Crystal; Space group; Method; Result
KBiO2; C2/c; MACE-MPA-0 (machine-learned potential); "cell volume (16 atoms) 327.0 Å³; volume per atom 20.44 Å³"
Sc5Pt4Si; P4/mmm; PET-OMat-S (machine-learned potential); "volume of the conventional unit cell 181.0 Å³; number of formula units Z 1"
CoAu2Cu; C2/m; EAM (force field); "conventional cell volume 115.0 Å³; number of atoms in the cell 8; volume per atom 14.38 Å³"
TiCuAl2; P4/mmm; r2SCAN; "cell volume 57.77 Å³; number of atoms in the cell 4"
Li3Cl2At; Imm2; rev-vdW-DF2; "unit cell volume 296.7 Å³; number of atoms in the cell 12"
ordered BaMgTe0.5Se1.5; Pm; LDA; unit cell volume (8 atoms) 221.9 Å³
LiHgVO4; Cmcm; r2SCAN+U; "unit-cell volume 367.1 Å³; number of formula units Z 4"
In2S5; C2/m; r2SCAN+rVV10; "unit-cell volume 322.7 Å³; number of atoms in the cell 14; volume per atom 23.05 Å³"
C4Cl3CoO4Ge; R3; r2SCAN+rVV10; conventional cell volume (hexagonal axes, Z = 3) 728.7 Å³
Cr8Ru; I4/mmm; MACE-MPA-0 (machine-learned potential); "volume of the unit cell 216.8 Å³; number of atoms in the cell 18"
Hf2InC MAX phase; -; MACE-MPA-0 (machine-learned potential); volume of the conventional unit cell (Z = 2) 141.8 Å³
Mg2Cu; P6_222; MACE-MPA-0 (machine-learned potential); volume of the unit cell (Z = 6) 328.8 Å³
TaGe; F-43m; LAK; "volume of the unit cell 206.3 Å³; number of formula units Z 4"
Zn3SnHg2S6; P1; PBEsol; unit cell volume (Z = 1) 275.2 Å³
Ge2TeI2; R-3m; HSE06+D3; "unit cell volume (hexagonal axes) 455.9 Å³; number of formula units Z 3"
HfRuIrIn; F-43m; mBEEF; "volume of the unit cell (16 atoms) 259.8 Å³; volume per atom 16.24 Å³"
In6SbAs4P; Cm; MACE-MPA-0+D3(BJ) (machine-learned potential); "cell volume 697.0 Å³; number of formula units Z 2; volume per atom 29.04 Å³"
Al4P3As; Cm; r2SCAN; "cell volume 336.8 Å³; number of formula units Z 2"
O3-NaCoO2; R-3m; PBEsol; conventional cell volume (hexagonal axes, Z = 3) 111.8 Å³
SrCoO6Br; P312; PBEsol; volume of the conventional unit cell (Z = 1) 111.8 Å³
CdZn5Te6; P3m1; PBEsol; "unit cell volume 346.9 Å³; number of atoms in the cell 12"
Ta5Al3B; P63/mcm; PBE; "cell volume V (18 atoms) 284.4 Å³; volume per atom 15.80 Å³"
ordered Rb0.5Cs0.25K0.25AgTe; C2/m; r2SCAN+SOC; "unit cell volume 837.4 Å³; number of atoms in the cell 24; volume per atom 34.89 Å³"
HfMoVTe6; P3m1; r2SCAN+rVV10; "unit cell volume 244.2 Å³; number of formula units Z 1"
In3Ga3SeTe5; Cm; rVV10; unit cell volume (Z = 2) 790.2 Å³
Pb2MgIrO6; P21/c; r2SCAN; cell volume V (Z = 2) 249.6 Å³
orthorhombic NiSi; Pnma; LDA; "cell volume 91.97 Å³; number of formula units Z 4"
ordered Sr0.5Ca1.5SnO4; Pm; vdW-DF3-opt1; cell volume V (14 atoms) 187.7 Å³
In3Al2GaN5As; Cm; r2SCAN; "unit cell volume (Z = 2) 353.7 Å³; volume per atom 14.74 Å³"
Ni2TeS; P-3m1; r2SCAN+rVV10; "volume of the unit cell 147.1 Å³; number of formula units Z 2"
CsCl-type CaO; -; r2SCAN; "volume of the unit cell (2 atoms) 24.46 Å³; volume per atom 12.23 Å³"
Zr3CdO; Pm-3m; r2SCAN; unit cell volume (Z = 1) 90.20 Å³